Simulation summary

With r2SCAN, we obtain for hexagonal Zn3Au2Gd in #191 an energy above hull of 0.0 meV/atom, a cohesive energy of 3.06 eV/atom, a states at Fermi level of 0.42 per eV per atom, an unenhanced Sommerfeld coefficient of 5.88 mJ/(mol K²), a density of 11.41 g/cm³ and a formation energy with spin-orbit coupling of -0.532 eV/atom.
Calculations on YNi2GaSi in P4/nmm with r2SCAN yield an energy above hull of 0.0 meV/atom, a cohesive energy of 4.96 eV/atom, a states at Fermi level of 0.60 per eV per atom, an unenhanced Sommerfeld coefficient of 7.15 mJ/(mol K²) and a density of 6.61 g/cm³.
Calculations on LaNiPtSn2 in P4/nmm with r2SCAN yield an energy above hull of 28 meV/atom, a cohesive energy of 4.92 eV/atom, a states at Fermi level of 0.58 per eV per atom, an unenhanced Sommerfeld coefficient of 6.80 mJ/(mol K²), a density of 9.80 g/cm³ and a formation energy with spin-orbit coupling of -0.753 eV/atom.
With r2SCAN+U, we obtain for CuMg5Ni2O8 in P4/mmm an energy above hull of 27 meV/atom, a states at Fermi level of 0.11 per eV per atom, an unenhanced Sommerfeld coefficient of 4.2 mJ/(mol K²) and a density of 4.84 g/cm³.
With r2SCAN, we obtain for CaLaPtCu in Amm2 an energy above hull of 18 meV/atom, a cohesive energy of 4.58 eV/atom, a states at Fermi level of 0.69 per eV per atom, an unenhanced Sommerfeld coefficient of 6.48 mJ/(mol K²), a density of 7.49 g/cm³ and a formation energy with spin-orbit coupling of -0.669 eV/atom.
Calculations on orthorhombic PbZn5La2 in #63 with r2SCAN yield an energy above hull of 8 meV/atom, a cohesive energy of 2.73 eV/atom, a states at Fermi level of 0.46 per eV per atom, an unenhanced Sommerfeld coefficient of 8.64 mJ/(mol K²), a density of 7.68 g/cm³ and a formation energy with spin-orbit coupling of -0.480 eV/atom.
With r2SCAN, we obtain for monoclinic Cu2IrY2 in #15 an energy above hull of 66 meV/atom, a cohesive energy of 5.09 eV/atom, a states at Fermi level of 0.48 per eV per atom, an unenhanced Sommerfeld coefficient of 5.70 mJ/(mol K²), a density of 8.62 g/cm³ and a formation energy with spin-orbit coupling of -0.458 eV/atom.
With r2SCAN, we obtain for Li4Pt2AlGe in P-4m2 an energy above hull of 14 meV/atom, a cohesive energy of 3.84 eV/atom, a states at Fermi level of 0.31 per eV per atom, an unenhanced Sommerfeld coefficient of 5.92 mJ/(mol K²), a density of 7.94 g/cm³ and a formation energy with spin-orbit coupling of -0.684 eV/atom.
Calculations on Hf3Ni2Pd2As4 in Pm with r2SCAN yield an energy above hull of 14 meV/atom, a cohesive energy of 5.18 eV/atom, a states at Fermi level of 0.10 per eV per atom, an unenhanced Sommerfeld coefficient of 2.5 mJ/(mol K²), a density of 10.45 g/cm³ and a formation energy with spin-orbit coupling of -0.811 eV/atom.
Calculations on tetragonal AlFe6Ge in #123 with r2SCAN yield an energy above hull of 32 meV/atom, a cohesive energy of 4.53 eV/atom, a states at Fermi level of 0.55 per eV per atom, an unenhanced Sommerfeld coefficient of 10.48 mJ/(mol K²) and a density of 7.44 g/cm³.
Calculations on trigonal AlSb2O6 in #150 with r2SCAN yield an energy above hull of 110 meV/atom, a cohesive energy of 4.79 eV/atom, a states at Fermi level of 0.17 per eV per atom, an unenhanced Sommerfeld coefficient of 3.60 mJ/(mol K²), a density of 6.09 g/cm³ and a formation energy with spin-orbit coupling of -1.922 eV/atom.
Calculations on orthorhombic InCu5Ba12 in #71 with r2SCAN yield an energy above hull of 63 meV/atom, a cohesive energy of 2.61 eV/atom, a states at Fermi level of 0.66 per eV per atom, an unenhanced Sommerfeld coefficient of 27.9 mJ/(mol K²) and a density of 4.66 g/cm³.
Calculations on monoclinic Cu2NaF8 in #12 with r2SCAN yield an energy above hull of 121 meV/atom, a cohesive energy of 3.11 eV/atom, a states at Fermi level of 0.16 per eV per atom, an unenhanced Sommerfeld coefficient of 4.1 mJ/(mol K²) and a density of 3.54 g/cm³.
Calculations on orthorhombic Al4Pt4La3 in #71 with r2SCAN yield an energy above hull of 0.0 meV/atom, a cohesive energy of 5.63 eV/atom, a states at Fermi level of 0.43 per eV per atom, an unenhanced Sommerfeld coefficient of 11.2 mJ/(mol K²), a density of 9.60 g/cm³ and a formation energy with spin-orbit coupling of -1.170 eV/atom.
Calculations on orthorhombic Al9Ag4La11 in #65 with r2SCAN yield an energy above hull of 71 meV/atom, a cohesive energy of 3.98 eV/atom, a states at Fermi level of 0.58 per eV per atom, an unenhanced Sommerfeld coefficient of 32.6 mJ/(mol K²) and a density of 5.71 g/cm³.
With r2SCAN+rVV10, we obtain for monoclinic Sc3IBr7 in #8 an energy above hull of 18 meV/atom, a cohesive energy of 4.05 eV/atom, a states at Fermi level of 0.40 per eV per atom, an unenhanced Sommerfeld coefficient of 10.3 mJ/(mol K²), a density of 4.12 g/cm³ and a formation energy with spin-orbit coupling of -1.820 eV/atom.
Calculations on tetragonal Zn2CuTi5 in #139 with r2SCAN yield an energy above hull of 72 meV/atom, a cohesive energy of 3.89 eV/atom, a states at Fermi level of 0.62 per eV per atom, an unenhanced Sommerfeld coefficient of 11.68 mJ/(mol K²) and a density of 5.77 g/cm³.
Calculations on Ag2Ga6Al in R3 with r2SCAN yield an energy above hull of 119 meV/atom, a cohesive energy of 2.83 eV/atom, a states at Fermi level of 0.33 per eV per atom, an unenhanced Sommerfeld coefficient of 6.93 mJ/(mol K²) and a density of 6.77 g/cm³.
Calculations on monoclinic In3AgLa2 in #8 with r2SCAN yield an energy above hull of 19 meV/atom, a cohesive energy of 3.60 eV/atom, a states at Fermi level of 0.61 per eV per atom, an unenhanced Sommerfeld coefficient of 8.64 mJ/(mol K²) and a density of 7.37 g/cm³.
With r2SCAN+rVV10, we obtain for hexagonal La5Sb3Br in #193 an energy above hull of 0.0 meV/atom, a cohesive energy of 4.90 eV/atom, a states at Fermi level of 0.58 per eV per atom, an unenhanced Sommerfeld coefficient of 12.42 mJ/(mol K²), a density of 6.96 g/cm³ and a formation energy with spin-orbit coupling of -1.459 eV/atom.
With r2SCAN, we obtain for tetragonal Mg5YBa4 in #123 an energy above hull of 41 meV/atom, a cohesive energy of 2.12 eV/atom, a states at Fermi level of 0.80 per eV per atom, an unenhanced Sommerfeld coefficient of 18.8 mJ/(mol K²) and a density of 3.28 g/cm³.
With r2SCAN+U, we obtain for orthorhombic Np2CdF11 in #72 an energy above hull of 70 meV/atom, a states at Fermi level of 0.36 per eV per atom, an unenhanced Sommerfeld coefficient of 11.8 mJ/(mol K²), a density of 5.72 g/cm³ and a states at Fermi level with spin-orbit coupling of 0.37 per eV per atom.
Calculations on tetragonal InAu4Ag4 in #139 with r2SCAN yield an energy above hull of 20 meV/atom, a cohesive energy of 3.16 eV/atom, a states at Fermi level of 0.28 per eV per atom, an unenhanced Sommerfeld coefficient of 5.85 mJ/(mol K²), a density of 13.81 g/cm³ and a formation energy with spin-orbit coupling of -0.097 eV/atom.
With r2SCAN, we obtain for TaPd2Cu in I4/mmm an energy above hull of 26 meV/atom, a cohesive energy of 5.33 eV/atom, a states at Fermi level of 0.44 per eV per atom, an unenhanced Sommerfeld coefficient of 4.20 mJ/(mol K²), a density of 13.08 g/cm³ and a formation energy with spin-orbit coupling of -0.320 eV/atom.